Ca2O8Se3 (P-1, #2), S substituting for O, site 2i at 0.25 0.07 0.96 by r²SCAN with HSE06 band edges (remark: further charges may be stable) => spectral width of the emission at T = 300 K (e⁻ capture, initial q = +2) 0.80 eV
Ba2N8Si5 (Pmn21, #31), Si vacancy, site 2a at 0 0.6 0.47 by r²SCAN with HSE06 band edges (remark: further charges may be stable) => spectral width of the emission at T = 300 K (e⁻ capture, initial q = -1) 0.77 eV
pyrite-type MgSe2, N substituting for Se by r²SCAN with HSE06 band edges (remark: further charges may be stable) => spectral width of the emission at T = 300 K (e⁻ capture, initial q = 0) 0.41 eV
Ca3Al2P4 (C2/c), P on Al's site by r²SCAN with HSE06 band edges (remark: further charges may be stable) => spectral width of the emission at T = 300 K (e⁻ capture, initial q = +2) 0.38 eV
M'-LuTaO4 (P2/c), Ta vacancy by r²SCAN with HSE06 band edges (remark: further charges may be stable) => full width at half maximum of the emission band at 300 K for hole capture at charge -2 0.72 eV
1T-PtS2 (P-3m1), Mn on Pt's site by r²SCAN+rVV10 with HSE06 band edges => full width at half maximum of the emission band at 300 K for hole capture at charge -1 0.20 eV
Rb2Pt3S4 (Fmmm), Cr on Pt's site, site 8e at 0.25 0.25 0 by r²SCAN+rVV10 with HSE06 band edges (remark: further charges may be stable) => spectral width of the emission at T = 300 K (e⁻ capture, initial q = +1) 0.29 eV
monoclinic germanium monophosphide, Ge vacancy, site 4i at 0.25 0 0.71 by r²SCAN+rVV10 with HSE06 band edges (remark: further charges may be stable) => full width at half maximum of the emission band at 300 K for hole capture at charge -2 0.26 eV
andalusite (Al2O5Si), Al vacancy, site 4e at 0 0 0.24 by r²SCAN with HSE06 band edges => spectral width of the emission at T = 300 K (e⁻ capture, initial q = -2) 0.85 eV
calcium thiosilicate (Ca2SiS4) (Pnma, #62), S antisite on the Si site by r²SCAN with HSE06 band edges => full width at half maximum of the emission band at 300 K for hole capture at charge -1 0.58 eV
Ho3S6Tb (P21/m, #11), N substituting for S, site 2e at 0.4 0.25 0.56 by r²SCAN with HSE06 band edges (remark: further charges may be stable) => spectral width of the emission at T = 300 K (e⁻ capture, initial q = 0) 0.46 eV
alpha-zinc metaphosphate, S substituting for O, site 8f at 0.12 0.07 0.66 by r²SCAN with HSE06 band edges (remark: further charges may be stable) => spectral width of the emission at T = 300 K (e⁻ capture, initial q = +1) 0.74 eV
bixbyite In2O3 (Ia-3), Ba on In's site, site 8a at 0 0 0 by HSE (remark: further charges may be stable) => spectral width of the emission at T = 300 K (e⁻ capture, initial q = 0) 0.63 eV
hafnium germanate (HfGeO4) (I41/a, #88), Cl substituting for O by r²SCAN with HSE06 band edges => full width at half maximum of the emission band at 300 K for hole capture at charge -1 0.84 eV
Cd3S4Zn (P-43m, #215), S interstitial by r²SCAN with HSE06 band edges => spectral width of the emission at T = 300 K (e⁻ capture, initial q = +1) 0.37 eV
perovskite strontium tin oxide (Pnma, #62), Sn antisite on the Sr site by r²SCAN with HSE06 band edges (remark: further charges may be stable) => full width at half maximum of the emission band at 300 K for hole capture at charge 0 0.60 eV
Bi2GeO5 (Cmc21, #36), Sn substituting for Bi by r²SCAN with HSE06 band edges => full width at half maximum of the emission band at 300 K for hole capture at charge -1 0.62 eV
strontium orthogermanate (Sr2GeO4) (Pna21, #33), Al substituting for Ge, site 4a at 0.24 0.72 0.49 by r²SCAN with HSE06 band edges => spectral width of the emission at T = 300 K (e⁻ capture, initial q = 0) 0.72 eV
bixbyite dysprosium(III) oxide, Cr at an interstitial site by HSE (remark: further charges may be stable) => full width at half maximum of the emission band at 300 K for hole capture at charge +2 0.81 eV
orthorhombic germanium(IV) sulfide, As substituting for Ge, site 8a at 0 0 0 by r²SCAN+rVV10 with HSE06 band edges => spectral width of the emission at T = 300 K (e⁻ capture, initial q = +1) 0.55 eV
orthorhombic LaGaO3 (Pnma), Ga on La's site by r²SCAN with HSE06 band edges => full width at half maximum of the emission band at 300 K for hole capture at charge -2 0.73 eV
P2PtSi3 (P1, #1), P vacancy, site 1a at 0.94 0.56 0.6 by r²SCAN with HSE06 band edges => full width at half maximum of the emission band at 300 K for hole capture at charge -1 0.25 eV
F13Hf2Na5 (C2/m, #12), Na vacancy, site 4i at 0.16 0 0.43 by r²SCAN with HSE06 band edges (remark: further charges may be stable) => spectral width of the emission at T = 300 K (e⁻ capture, initial q = 0) 1.06 eV
lithium calcium germanate (Li2CaGeO4) (I-42m, #121), Ge antisite on the Li site by r²SCAN with HSE06 band edges => spectral width of the emission at T = 300 K (e⁻ capture, initial q = +2) 0.78 eV
8H-carborundum (P63mc, #186), Al substituting for C, site 2b at 1/3 2/3 0.22 by HSE (remark: further charges may be stable) => full width at half maximum of the emission band at 300 K for hole capture at charge -1 0.43 eV
Sn(IO3)4 (P-1), Cr on Sn's site by r²SCAN+rVV10 with HSE06 band edges => spectral width of the emission at T = 300 K (e⁻ capture, initial q = 0) 0.62 eV
GeN4SiZn2 (P21, #4), N vacancy, site 2a at 0.44 0.87 0.39 by r²SCAN with HSE06 band edges (remark: further charges may be stable) => full width at half maximum of the emission band at 300 K for hole capture at charge 0 0.48 eV
La2WO6 (Pmn21), Yb on La's site, site 2a at 0 0.04 0 by r²SCAN with HSE06 band edges => full width at half maximum of the emission band at 300 K for hole capture at charge -1 0.51 eV
BaMgO7Te2 (Ama2, #40), N substituting for O, site 4b at 0.25 0.49 0.96 by r²SCAN with HSE06 band edges => full width at half maximum of the emission band at 300 K for hole capture at charge -1 0.67 eV
BaNb2O6 (Pbam), C on O's site, site 4h at 0.2 0.54 0.5 by r²SCAN with HSE06 band edges (remark: further charges may be stable) => full width at half maximum of the emission band at 300 K for hole capture at charge +2 0.75 eV
YAlO3 (Pnma), N on O's site, site 8d at 0.21 0.54 0.71 by HSE (remark: further charges may be stable) => spectral width of the emission at T = 300 K (e⁻ capture, initial q = 0) 0.72 eV
Ag2Al2Se3Te (C2, #5), Se vacancy, site 4c at 0.25 0.27 0.71 by r²SCAN+rVV10 with HSE06 band edges => full width at half maximum of the emission band at 300 K for hole capture at charge -1 0.27 eV